SSe5Zr3 (space group P31m); PET-MAD-S 1.6+D3(BJ) (machine-learned potential); cell volume V (Z = 1) 225.1 Å³
AgInSe2 (space group R-3m); LDA; volume of the conventional unit cell (hexagonal axes, Z = 3) 259.2 Å³
Ba3GaIn2Mg3 (space group P-62m); AM05; unit cell volume 282.7 Å³; number of atoms in the cell 9; volume per atom 31.41 Å³
Ag8F6Se (space group R-3); PBEsol; cell volume (hexagonal axes) 679.4 Å³; number of atoms in the cell 45; volume per atom 15.10 Å³
AgAuCuTaTe4 (space group P222); HISS; volume of the conventional unit cell (8 atoms) 246.1 Å³
AuLi3 (space group Pm-3m); revPBE; volume of the conventional unit cell 64.01 Å³; number of formula units Z 1
Nb3SeI3Br3Cl (space group P3m1); r2SCAN+rVV10; volume of the unit cell (Z = 1) 307.0 Å³
CuPt (space group P4/mmm); PBEsol; conventional cell volume 26.55 Å³; number of atoms in the cell 2
SrMn2O4 (space group R-3m); r2SCAN+U+rVV10; unit cell volume (hexagonal axes) 279.5 Å³; number of atoms in the cell 21
Ba3NTe (space group P63/mmc); PBE; unit cell volume (Z = 2) 331.4 Å³
Al4As2BiSb (space group R3m); MACE-MPA-0 (machine-learned potential); unit cell volume (hexagonal axes, Z = 3) 649.1 Å³
AlGaN2 (space group P3m1); HSE06; cell volume V 43.52 Å³; number of atoms in the cell 4; volume per atom 10.88 Å³
Ge2H3LiO5 (space group P1); r²SCAN; unit cell volume (Z = 1) 138.2 Å³
Au3Ag2In (space group P-6m2); HSE06; unit cell volume 111.2 Å³; number of atoms in the cell 6
GaTlF6 (space group R-3); HSE06; unit cell volume (hexagonal axes) 345.3 Å³; number of formula units Z 3
AgSnTe4Tl (space group I-4); r2SCAN+rVV10; cell volume V (14 atoms) 480.8 Å³
GeO8Zr3 (space group I-42m); r²SCAN; volume of the conventional unit cell (24 atoms) 264.0 Å³; volume per atom 11.00 Å³
LaSi2Sr (space group Cmcm); HISS; conventional cell volume (16 atoms) 430.7 Å³
ScNiO3 (space group R-3c); SevenNet-0 (machine-learned potential); unit cell volume (hexagonal axes, 30 atoms) 304.1 Å³; volume per atom 10.14 Å³
MoNiSi2 (space group Cm); MACE-MPA-0 (machine-learned potential); conventional cell volume (8 atoms) 102.5 Å³
fluorite CaF2; PBEsol; cell volume (12 atoms) 158.8 Å³; volume per atom 13.23 Å³
AuNaO2 (space group Cmcm); AM05; cell volume 248.4 Å³; number of formula units Z 4
CrTa2 (space group I4/mmm); MS-PBEl; unit cell volume 93.73 Å³; number of formula units Z 2; volume per atom 15.62 Å³
CrHf3N4 (space group R-3m); PBEsol; unit cell volume (hexagonal axes, 24 atoms) 253.6 Å³
Ga2SiTe (space group I-42d); r2SCANh; cell volume V (Z = 4) 410.6 Å³
CaCs2O8S2 (space group R-3m); PBEsol; volume of the conventional unit cell (hexagonal axes) 618.7 Å³; number of formula units Z 3
Al2LaLuO6 (space group P4/mmm); HSE06; unit cell volume 102.7 Å³; number of atoms in the cell 10; volume per atom 10.27 Å³
Ba4Pd3Si (space group Pmm2); r²SCAN; cell volume V (Z = 1) 253.5 Å³
Pt4Sn5 (space group P63/mmc); BEEF-vdW; cell volume 400.0 Å³; number of atoms in the cell 18; volume per atom 22.22 Å³
Hf2O (space group P-3m1); r2SCAN+rVV10; unit cell volume (Z = 1) 45.19 Å³
MgHgSe2 (space group P-4m2); LDA; unit-cell volume 107.5 Å³; number of formula units Z 1; volume per atom 26.87 Å³
Ga3P2Sb (space group P3m1); PET-MAD-S 1.6 (machine-learned potential); unit cell volume 137.5 Å³; number of atoms in the cell 6; volume per atom 22.92 Å³